Simulation summary

r2SCAN meta-GGA run on Hf2Pt9Ge (P4/mmm) finished: volume per atom = 15.8 Å³/atom
HSE06+SOC run on Cd(N2H5)2(SO4)2 (P-1), conduction-band electrons finished: Seebeck coefficient at 900 K and a carrier concentration of 1e+18 cm⁻³ = -614 μV K⁻¹, Seebeck coefficient at 900 K and a carrier concentration of 1e+19 cm⁻³ = -417 μV K⁻¹, Seebeck coefficient at 900 K and a carrier concentration of 1e+20 cm⁻³ = -225 μV K⁻¹, Seebeck coefficient at 900 K and a carrier concentration of 1e+21 cm⁻³ = -72 μV K⁻¹
r2SCAN shifted to the HSE06 gap run on YSc2AlS6 (R3) finished: long-wavelength index of refraction = 2.54, high-frequency dielectric constant = 6.44, 589 nm refractive index = 2.73, long-wavelength refractive-index anisotropy = 0.012, birefringence at a wavelength of 589 nm = 0.008, Vd = 9.7
r2SCAN+rVV10 run on CdZn2Se3 (Cc) finished: mean Cd Bader volume = 21.5 Å3, mean Zn Bader volume = 14.7 Å3, mean Se Bader volume = 31.6 Å3
r2SCAN+D3(BJ) run on NbPt3Se6Te2 (P3m1) finished: formation energy from the elements = -0.52 eV/atom
PET-OMat-S (machine-learned potential) run on La5Si (Cmmm) finished: lowest optical phonon frequency at Γ (imaginary shown as negative) = 41.56 cm^-1
HSE06 hybrid DFT run on LiCu3TiTe4 (P-43m) finished: lowest optical phonon frequency at Γ (imaginary shown as negative) = 55.64 cm^-1
r2SCAN meta-GGA run on Ca2NiCu3Sb4 (P-4m2) finished: ħω_p = 4.13 eV, root-mean-square Fermi velocity = 6.02 ×10⁵ m/s, resistivity–mean free path product (ρλ) = 19.2 ×10⁻¹⁶ Ω m², ωp,min = 3.25 eV, highest plasma frequency ωp in any direction = 4.51 eV, ρ × λ (best axis) = 16.5 ×10⁻¹⁶ Ω m²
r2SCAN meta-GGA run on FePt3O8 (P63mc) finished: ħω_p = 0.59 eV, root-mean-square Fermi velocity = 1.06 ×10⁵ m/s, resistivity–mean free path product (ρλ) = 156 ×10⁻¹⁶ Ω m², ωp,min = 0.52 eV, highest plasma frequency ωp in any direction = 0.63 eV, ρ × λ (best axis) = 139 ×10⁻¹⁶ Ω m²
r2SCAN+rVV10 run on HgC3NH4Br2 (P-1) finished: average Bader charge of N = -1.30 e, average Bader charge of H = 0.07 e, average Bader charge of Hg = 0.76 e, average Bader charge of C = 0.36 e, average Bader charge of Br = -0.41 e
r2SCAN meta-GGA run on MgScO(BO3) (Pnma) finished: C11 = 291 GPa, C12 = 71.0 GPa, C13 = 101 GPa, C22 = 217 GPa, C23 = 94.7 GPa, C33 = 285 GPa
r2SCAN with HSE06 band edges run on GaGeO3 (P-31m), S dopant on an O site, in the growth that favours it most (remark: further charges may be stable) finished: defect formation energy at mid-gap = 1.12 eV
HSE06 hybrid DFT run on Ca2HfO4 (Pbam), Hf interstitial (remark: further charges may be stable) finished: (+/0) CTL above the VBM = 5.13 eV, (+/0) CTL below the CBM = 0.34 eV
r2SCAN meta-GGA run on AgIn5 (Cmmm), -1.6% biaxial strain in the (100) plane finished: a-axis lattice constant = 4.646 Å, b-axis lattice constant = 13.84 Å, c-axis lattice parameter = 4.488 Å, density ρ = 7.849 g/cm^3, mean nearest-neighbour distance = 3.156 Å, d_min(Ag–first shell) = 3.149 Å
r2SCAN+U run on Bi25FeO40 (P23) finished: mean Bi Bader volume = 19.8 Å3, mean Fe Bader volume = 9.4 Å3, mean O Bader volume = 14.4 Å3
r2SCAN meta-GGA run on La3Rh8In (R3m) finished: worst-axis resistivity scaling figure of merit ρ0 × λ = 20.7 ×10⁻¹⁶ Ω m²